First-principles data

r²SCAN+rVV10 predicts that KVMoO6 in Cm has a ρ of 4.05 g/cm^3 and a cohesion energy of 5.51 eV per atom.